DFT results

When Na2PtO2 (Immm) (at 300 K) is calculated with r2SCAN, the median group velocity vg of the heat carriers in the direction of maximum thermal conductivity is 3.6 km s⁻¹ and the κ-weighted median phonon lifetime for transport along the most conductive direction is 16 ps.
When RbLuMgSe3 (Cmcm) is calculated with r²SCAN + SOC, the r2SCAN+SOC band gap is 2.77 eV.
We ran r2SCAN on Ca8Au3As2 (Cmmm) and found that its calculated band-gap energy is 0.00 eV.
When Hf3PtN (Cmcm) is calculated with r2SCAN, the mean Bader effective charge QB of Hf is 1.53 e, the mean Bader effective charge QB of Pt is -2.57 e and the mean Bader effective charge QB of N is -2.01 e.
When CoNb2(P2O7)3 (P2_1/c) is calculated with r²SCAN+U shifted to the HSE06 gap, the calculated optical absorption onset relative to Eg is 0.09 eV, the direct absorption onset at α = 10 μm⁻¹ is 4.33 eV, the linear absorption coefficient (direct transitions, 589 nm) is 0.00 per μm and the ideal solar cell efficiency η (thickness L = 0.5 μm, direct absorption) is 9.1 %.
We ran PBEsol on La4PtO8 (Cmmm) (remark: doubtful) and found that its harmonic mean of the directional hole effective masses is 6.897 m0.
We ran r²SCAN+rVV10 on Sr5Bi2Te2S6 (P-3m1) (evaluated at temperature T = 300 K) and found that its lattice thermal conductivity is 2.6 W m-1 K-1, its lattice thermal conductivity κl in the absence of isotopic disorder is 2.6 W m-1 K-1, its polycrystalline lattice thermal conductivity (100 nm grain size) is 1.8 W m-1 K-1, its phonon thermal diffusivity Dph is 1.9 mm²/s, its heat capacity at constant volume (Cv) is 1.37 MJ/(m³ K) and its heat-capacity-weighted anharmonic phonon linewidth as a percentage of frequency is 1.5.
We ran r2SCAN on ScRuGa (Imma) and found that its a-axis length is 5.208 Å, its b lattice parameter is 5.486 Å, its length of lattice vector c is 6.868 Å, its density ρ is 7.303 g/cc, its mean nearest-neighbour distance is 2.646 Å and its mean Ru–neighbor distance (12 nearest neighbors) is 2.812 Å.
We ran r2SCAN on MnGaSi (I4/mmm) and found that its r2SCAN square-wire resistivity ρ (w = 8 nm, T = 300 K, any SOC correction included) is 43.5 μΩ cm, its Drude momentum relaxation time of electrons at 300 K in r2SCAN, with any spin-orbit coupling correction included is 12.5 fs, its ρph(77 K) from Ziman's formula (r2SCAN, with any SOC correction) is 4.81 μΩ cm, its plasma energy ħω_p calculated with r2SCAN, including any SOC shift is 3.19 eV, its relative temperature coefficient of the electron-phonon resistivity, d(ln ρ)/dT, at 300 K is 0.384 % per K and its resistivity along the most resistive direction divided by that along the least resistive (r²SCAN, any spin-orbit correction included) is 6.50.
We ran r2SCAN on distrontium cerium oxide (010) (Pbca) and found that its γ_surf is 0.82 J m-2.
When Li2Pb3Cl8 (C2/m) is calculated with r²SCAN shifted to the HSE06 gap + SOC, the direct absorption onset at α = 1 μm⁻¹ is 4.05 eV, the calculated optical absorption onset relative to Eg is 0.25 eV, the direct absorption onset at α = 10 μm⁻¹ is 4.36 eV, the linear absorption coefficient (direct transitions, 589 nm) is 0.00 per μm and the ideal solar cell efficiency η (thickness L = 0.5 μm, direct absorption) is 0.0 %.
When C8H24Cl4N2Pb (Cmc2_1) is calculated with r²SCAN+rVV10, the principal component of the electric field gradient at the nitrogen site is 1.59 ×10²¹ V/m², the nitrogen electric field gradient (EFG) asymmetry parameter is 0.42, the magnitude of CQ(N) is 0.785 MHz, the highest pure quadrupole resonance frequency of nitrogen is 0.672 MHz, the principal component of the electric field gradient at the lead site is -3.82 ×10²¹ V/m² and the lead electric field gradient (EFG) asymmetry parameter is 0.35.
We ran r²SCAN+rVV10 on AuSb3 (Cmmm) and found that its unscreened plasma energy of the conduction electrons is 8.98 eV, its unscreened plasma energy (minimum over polarisation directions) is 8.36 eV, its lowest bulk plasmon energy is 15.80 eV, its localised surface plasmon Q factor (−ε1/ε2) for 633 nm light is 2.5, its solar absorptance of an opaque sample is 11 % and its luminous transmittance of a 10 nm thick film is 16 %.
We ran r2SCAN on FeRh8 (I4/mmm) and found that its magnetic polarization J is 0.18 T and its spin polarisation P(EF) is 18 %.
We ran r²SCAN+rVV10 shifted to the HSE06 gap on Cs2CuPuBr6 (C2/m) and found that its RI (long-wavelength limit) is 1.80, its optical dielectric constant is 3.25, its refractive index n (λ = 589 nm) is 1.84, its Δn (long-wavelength limit) is 0.056, its 589 nm birefringence is 0.073 and its Abbe number Vd is 28.
We ran r2SCAN on CoRh (Pmma) and found that its magnetic polarization J is 1.36 T and its spin polarisation P(EF) is -47 %.
When SnSi2 (P6/mmm) is calculated with PBEsol, the density ρ is 4.964 g/cc, the mean nearest-neighbour distance is 2.639 Å, the a-axis length is 4.178 Å, the length of lattice vector c is 3.870 Å and the minimum nearest-neighbour distance for Sn is 3.092 Å.
We ran r2SCAN on Hf3RuN4 (Cmmm) (keeping the Hf3TiN4 lattice) and found that its mean nearest-neighbour distance is 2.215 Å and its average nearest-neighbor distance at the 6-coordinate Ru site is 2.269 Å.
When Sc5MgGa4 (P4/mmm) is calculated with r2SCAN, the ⟨V_Bader⟩(Sc) is 13.2 Å3, the ⟨V_Bader⟩(Mg) is 13.9 Å3 and the ⟨V_Bader⟩(Ga) is 26.7 Å3.
We ran r2SCAN on Pd5AuGa6 (Cmmm) and found that its unscreened plasma energy of the conduction electrons is 6.94 eV, its unscreened plasma energy (minimum over polarisation directions) is 6.68 eV, its lowest bulk plasmon energy is 13.09 eV, its localised surface plasmon Q factor (−ε1/ε2) for 633 nm light is 0.61, its solar absorptance of an opaque sample is 30 % and its luminous transmittance of a 10 nm thick film is 32 %.
We ran r2SCAN on Pm2YSi2 (301) (P4/mbm) and found that its γ_surf is 1.26 J m-2.
We ran HSE06 on TiPtNiHg (I-4m2) and found that its density of electronic states g(E) within roughly 0.2 eV on either side of the Fermi level is 0.392 states/eV per atom and its mean Fermi speed is 1.849 10⁵ m/s.
We ran r²SCAN+U on Mg3Ti9O20 (P1) and found that its CBM effective mass is 8.20 m0.
We ran r2SCAN on MgPd12Au3 (P4/mmm) and found that its shortest Mg–Pd bond length is 2.76 Å, its Pd–Pd nearest-neighbor distance is 2.76 Å and its shortest Pd–Au bond length is 2.79 Å.